Calculated properties

r2SCAN+rVV10 shifted to the HSE06 gap run on CeCl6F2 [No. 2] finished: refractive index at 589 nm (at 6° from a) = 1.80, refractive index at 589 nm (at 41° from c) = 2.38, refractive index at 589 nm (at 49° from b) = 2.65
SevenNet-0 (machine-learned potential) run on TaWCN [P-6m2] finished: volume = 11.0 Å³ per atom
r²SCAN run on TiCu2Al3 [No. 65] finished: reflectance (450 nm) = 52 %, reflectance (550 nm) = 48 %, reflectance (633 nm) = 51 %, reflectance (650 nm) = 52 %
HSE run on MgInCl3 [No. 194] finished: calculated least direct gap = 4.64 eV
r2SCAN+U run on Sr4TaVO8 [No. 65] finished: gap slope with pressure = -12.5 meV/GPa, calculated gap slope with log volume = 1.67 eV, calculated least direct gap slope with log volume = 1.10 eV, log moment slope with log volume = 0.28, hydrostatic bulk modulus = 134 GPa
r²SCAN run on C24H10Br2F8N4 [No. 2] finished: r2SCAN gap without the coupling = 2.07 eV
PET-OMat-S (machine-learned potential) run on Nb2V2Si4As3P [No. 107] finished: bulk modulus = 155 GPa
r²SCAN run on Sr2Ag3Ga2 [No. 63] finished: plasma frequency = 3.55 eV, rms Fermi velocity = 5.31 ×10⁵ m/s, resistivity times mean free path = 22.6 ×10⁻¹⁶ Ω m², lowest plasma frequency = 2.95 eV, highest plasma frequency = 3.86 eV, resistivity times mean free path along best axis = 19.1 ×10⁻¹⁶ Ω m²
r²SCAN run on CaGa2O4 [P21/c], at 600 K finished: median free path (heat carriers) = 11 nm, median speed (heat carriers) = 2.7 km/s, median lifetime (heat carriers) = 3.5 ps
r²SCAN run on CeAgAl3 [No. 107] finished: states at the Fermi level per eV per atom of its element (Ce 5d) = 0.42, states at the Fermi level per eV per atom of its element (Ce 4f) = 0.38, states at the Fermi level per eV per atom of its element (Ag 4d) = 0.035, states at the Fermi level per eV per atom of its element (Al 3p) = 0.16
r²SCAN run on Ag2Al5 [R-3m] finished: reflectance (450 nm) = 82 %, reflectance (550 nm) = 78 %, reflectance (633 nm) = 81 %, reflectance (650 nm) = 81 %
GGA-PBEsol run on Sn4Ge4SeSTe6 [No. 6] (remark: doubtful: the gap is so narrow that the bands may be inverted) finished: hole mass (harmonic mean over directions) = 0.098 m_e
r²SCAN run on Th2C2Sb [No. 12] finished: bulk modulus = 102 GPa
HSE run on ScNi5 [No. 216], +1.6% equibiaxial strain in (111) finished: lowest optical phonon at the zone centre (negative if imaginary) = 105.3 cm⁻¹
r²SCAN run on ScRuRhGe [No. 216] (remark: metallic, and in good metals electrons carry most of the heat) finished: bulk over shear modulus = 1.98, longitudinal sound speed = 6.03 km/s, transverse sound speed = 3.31 km/s, mean sound speed = 3.69 km/s, Debye temperature = 450 K, minimum lattice thermal conductivity = 1.2 W/(m K)
HSE run on Pd8Sb2Se [No. 12] finished: calculated band gap = 0.00 eV